Calculated properties

r²SCAN predicts that Sc4AgZn3 (R-3m) has a magnetic moment of 0.00 Bohr magnetons per atom.
r2SCAN+rVV10 gives SrHgNpI6 (P312) a magnetic moment of 0.00 Bohr magnetons per atom.
r²SCAN gives ZrMnSi2 (Immm) a magnetic moment of 0.00 Bohr magnetons per atom.
HSE06+D3 gives CuCdAlTe3 (Cm) a magnetic moment of 0.00 Bohr magnetons per atom.
r²SCAN gives Ni6Cu5Al (Immm) a magnetic moment of 0.00 Bohr magnetons per atom.
GGA-PBEsol gives Fe2CoNi4W (P4/mmm) (2 + 2 superlattice) a magnetic moment of 0.77 Bohr magnetons per atom.
GGA-PBEsol predicts that rock-salt LaSe (Fm-3m) has a magnetic moment of 0.00 Bohr magnetons per atom.
r²SCAN predicts that Cr2Co3Ir3 (P-6m2) has a magnetic moment of 0.17 Bohr magnetons per atom.
r²SCAN predicts that PaMn2Ge2 (I4/mmm) has a magnetic moment of 0.09 Bohr magnetons per atom.
r²SCAN gives Li2ZnSiC2 (I-42d) a magnetic moment of 0.00 Bohr magnetons per atom.
WC predicts that Cs2CoCl6 (Fm-3m) has a magnetic moment of 0.11 Bohr magnetons per atom.
r²SCAN gives HfNbS (Pnma) a magnetic moment of 0.00 Bohr magnetons per atom.
HSE06+D3 predicts that InSe3 (P1) has a magnetic moment of 0.00 Bohr magnetons per atom.
M05-2X predicts that Ac2CrAlO6 (P4/mmm) (remark: not the ground state) has a magnetic moment of 0.30 Bohr magnetons per atom.
r2SCAN+rVV10 predicts that RaCe2Te3 (P-3m1) has a magnetic moment of 0.44 Bohr magnetons per atom.
r2SCAN+U gives Ni2Si(P2O7)2 (C2/c) a magnetic moment of 0.00 Bohr magnetons per atom.